Calculated properties

We ran r2SCAN+rVV10 on GeS (P4/m) and found that its elastic constant (C16) is 0.8 GPa.
We ran r2SCAN on Ta2Mn3Sn (P63/mmc) and found that its elastic constant (C11) is 266 GPa, its elastic constant (C12) is 58.2 GPa, its elastic constant (C13) is 67.5 GPa, its elastic constant (C33) is 289 GPa and its elastic constant (C44) is 79.5 GPa.
We ran r2SCAN on V2Fe3Ru3 (R3m) and found that its elastic constant (C11) is 384 GPa, its elastic constant (C12) is 152 GPa, its elastic constant (C13) is 149 GPa, its elastic constant (C33) is 387 GPa, its elastic constant (C44) is 109 GPa and its elastic constant (C14) is -5.4 GPa.
When CaAg2MgF6 (P21/c) is calculated with r2SCAN, the elastic constant (C44) is 26.1 GPa, the elastic constant (C55) is 21.9 GPa, the elastic constant (C66) is 32.6 GPa, the elastic constant (C15) is 0.9 GPa, the elastic constant (C25) is 3.6 GPa and the elastic constant (C35) is -5.2 GPa.
When BaCaZn3 (Cmcm) is calculated with r2SCAN, the elastic constant (C44) is 9.8 GPa, the elastic constant (C55) is 8.6 GPa and the elastic constant (C66) is 14.1 GPa.
When Sc4Pt3 (R-3m) is calculated with r2SCAN, the elastic constant (C11) is 186 GPa, the elastic constant (C12) is 96.7 GPa, the elastic constant (C13) is 89.1 GPa, the elastic constant (C33) is 177 GPa, the elastic constant (C44) is 59.2 GPa and the elastic constant (C14) is 7.1 GPa.
When La4SbP2Se (P2/m) is calculated with r2SCAN+rVV10, the elastic constant (C44) is 57.7 GPa, the elastic constant (C55) is 57.8 GPa, the elastic constant (C66) is 43.6 GPa, the elastic constant (C15) is -21.5 GPa, the elastic constant (C25) is 20.6 GPa and the elastic constant (C35) is 0.1 GPa.
We ran r2SCAN on Ti2CuZn6 (Cmmm) and found that its elastic constant (C11) is 205 GPa, its elastic constant (C12) is 81.3 GPa, its elastic constant (C13) is 58.5 GPa, its elastic constant (C22) is 145 GPa, its elastic constant (C23) is 81.5 GPa and its elastic constant (C33) is 166 GPa.
We ran r2SCAN on CsCdPO4 (P21) and found that its elastic constant (C11) is 30.0 GPa, its elastic constant (C12) is 21.5 GPa, its elastic constant (C13) is 26.4 GPa, its elastic constant (C22) is 69.4 GPa, its elastic constant (C23) is 26.8 GPa and its elastic constant (C33) is 62.7 GPa.
We ran r2SCAN on NbMnFe (Imma) and found that its elastic constant (C44) is 102 GPa, its elastic constant (C55) is 103 GPa and its elastic constant (C66) is 83.8 GPa.
We ran r2SCAN on Mg6AgGa5 (Cmmm) and found that its elastic constant (C11) is 91.8 GPa, its elastic constant (C12) is 27.3 GPa, its elastic constant (C13) is 47.1 GPa, its elastic constant (C22) is 92.2 GPa, its elastic constant (C23) is 48.2 GPa and its elastic constant (C33) is 89.4 GPa.
When HgIn6Te4 (P-1) is calculated with r2SCAN+rVV10, the elastic constant (C24) is -3.2 GPa, the elastic constant (C25) is 0.3 GPa, the elastic constant (C26) is -4.0 GPa, the elastic constant (C34) is 2.6 GPa, the elastic constant (C35) is -1.6 GPa and the elastic constant (C36) is -2.4 GPa.
When BaZn2(SeO3)2Cl2 (R-3m) is calculated with r2SCAN (remark: elastically unstable), the elastic constant (C11) is 118 GPa, the elastic constant (C12) is 52.2 GPa, the elastic constant (C13) is 29.2 GPa, the elastic constant (C33) is 79.4 GPa, the elastic constant (C44) is -1.8 GPa and the elastic constant (C14) is 3.6 GPa.
When Pd7Zn (Fm-3m) is calculated with r2SCAN, the elastic constant (C11) is 215 GPa, the elastic constant (C12) is 160 GPa and the elastic constant (C44) is 76.5 GPa.
When La4As2N2Se (C2/m) is calculated with r2SCAN+rVV10, the elastic constant (C11) is 82.0 GPa, the elastic constant (C12) is 41.8 GPa, the elastic constant (C13) is 25.5 GPa, the elastic constant (C22) is 110 GPa, the elastic constant (C23) is 32.2 GPa and the elastic constant (C33) is 50.2 GPa.
We ran r2SCAN+rVV10 on C10H15N3O4 (Pc) and found that its elastic constant (C11) is 29.6 GPa, its elastic constant (C12) is 12.7 GPa, its elastic constant (C13) is 15.7 GPa, its elastic constant (C22) is 17.0 GPa, its elastic constant (C23) is 11.4 GPa and its elastic constant (C33) is 20.2 GPa.